Simulation summary

Task: estimate the DFT-r2SCAN result for Nd5Co21B4 (P6/mmm).
Answer: unscreened intraband plasma energy 2.55 eV, minimum Drude plasma frequency over polarization directions 2.30 eV, lowest plasmon frequency 14.17 eV, plasmonic figure of merit −ε′/ε″ at 633 nm 0.16, opaque-surface solar absorptance α_sol 38 % and visible light transmission (VLT) through a 10 nm film 21 %